First-principles data

When Nb2WSeS5 (Cm) is calculated with r2SCAN+rVV10, the exfoliation energy normalised by in-plane area is 23.9 meV/Å², the exfoliation energy is 75 meV atom⁻¹, the exfoliation energy for a more favorable stacking order is 24.1 meV/Å², the N(EF) of the monolayer is 0.58 per eV per atom and the vacuum level shift ΔE_vac across the layer is 0.13 eV.

When Al2CrTe4 (P-3m1) is calculated with r2SCAN+rVV10, the exfoliation energy normalised by in-plane area is 15.4 meV/Å².

We ran r2SCAN+rVV10 on PdSe8Cl2 (Pbca) and found that its exfoliation energy normalised by in-plane area is 18.6 meV/Å², its exfoliation energy is 73 meV atom⁻¹, its ionisation energy of the monolayer is 5.87 eV and its monolayer electron affinity is 4.18 eV.

We ran r2SCAN+rVV10 on Nb2PtSe2S4 (C2/m) and found that its exfoliation energy normalised by in-plane area is 23.4 meV/Å², its exfoliation energy is 79 meV atom⁻¹, its N(EF) of the monolayer is 0.14 per eV per atom, its monolayer band overlap is 0.60 eV and its single-layer work function Φ is 5.63 eV.

We ran r2SCAN+rVV10 on Ta3TeBr7 (Cm) and found that its exfoliation energy normalised by in-plane area is 14.2 meV/Å², its exfoliation energy is 57 meV atom⁻¹, its vacuum level shift ΔE_vac across the layer is 0.57 eV, its single-layer thickness (outermost atoms, center to center) is 3.85 Å and its strain ε of the layer when freed from the bulk is 0.0 %.

We ran r2SCAN+rVV10 on 2H-MoS2 and found that its exfoliation energy normalised by in-plane area is 22.8 meV/Å² and its exfoliation energy excluding the vdW contribution is 2.4 meV/Å².

We ran r2SCAN+rVV10 on FrCoP (C2/m) and found that its exfoliation energy normalised by in-plane area is 14.9 meV/Å², its exfoliation energy is 40 meV atom⁻¹, its N(EF) of the monolayer is 0.50 per eV per atom, its single-layer work function Φ is 2.18 eV and its net magnetic moment of the monolayer is 0.09 μB per formula unit.

When CuGe6Te7 (R-3) is calculated with r2SCAN+rVV10, the exfoliation energy normalised by in-plane area is 34.6 meV/Å² and the exfoliation energy excluding the vdW contribution is 21.1 meV/Å².

When RbReO2F4 (P-42_1m) is calculated with r2SCAN+rVV10, the exfoliation energy normalised by in-plane area is 11.1 meV/Å², the exfoliation energy is 23 meV atom⁻¹, the ionisation energy of the monolayer is 9.24 eV and the monolayer electron affinity is 5.44 eV.

We ran r2SCAN+rVV10 on SmTe3 (Cmcm) (remark: 4f levels left out) and found that its exfoliation energy normalised by in-plane area is 23.1 meV/Å², its exfoliation energy is 55 meV atom⁻¹, its N(EF) of the monolayer is 0.20 per eV per atom, its single-layer work function Φ is 5.02 eV and its single-layer thickness (outermost atoms, center to center) is 9.26 Å.

When VSbTe4 (C2/m) is calculated with r2SCAN+rVV10, the exfoliation energy normalised by in-plane area is 19.8 meV/Å², the exfoliation energy is 91 meV atom⁻¹, the exfoliation energy for a more favorable stacking order is 21.2 meV/Å², the N(EF) of the monolayer is 0.30 per eV per atom and the single-layer work function Φ is 5.29 eV.

When MgSnN (C2/m) is calculated with r2SCAN+rVV10, the exfoliation energy normalised by in-plane area is 26.1 meV/Å², the exfoliation energy is 46 meV atom⁻¹, the N(EF) of the monolayer is 0.18 per eV per atom, the single-layer work function Φ is 4.26 eV and the single-layer thickness (outermost atoms, center to center) is 6.71 Å.

When CeCdCl6 (C2/m) is calculated with r2SCAN+rVV10, the exfoliation energy normalised by in-plane area is 12.6 meV/Å², the exfoliation energy is 63 meV atom⁻¹, the ionisation energy of the monolayer is 8.31 eV, the monolayer electron affinity is 6.68 eV and the single-layer thickness (outermost atoms, center to center) is 3.62 Å.

We ran r2SCAN+rVV10 on Nb2NiTe6 (C2/m) and found that its exfoliation energy normalised by in-plane area is 21.9 meV/Å², its exfoliation energy is 87 meV atom⁻¹, its N(EF) of the monolayer is 0.28 per eV per atom, its monolayer band overlap is 0.48 eV and its single-layer work function Φ is 4.86 eV.

We ran r2SCAN+rVV10 on TiTe (P4/nmm) and found that its exfoliation energy normalised by in-plane area is 29.1 meV/Å², its exfoliation energy is 93 meV atom⁻¹, its N(EF) of the monolayer is 0.56 per eV per atom, its single-layer work function Φ is 3.88 eV and its net magnetic moment of the monolayer is 0.30 μB per formula unit.

When NbSe2 (R3m) is calculated with r2SCAN+rVV10, the exfoliation energy normalised by in-plane area is 22.1 meV/Å², the exfoliation energy is 77 meV atom⁻¹, the ionisation energy of the monolayer is 5.61 eV and the monolayer electron affinity is 5.52 eV.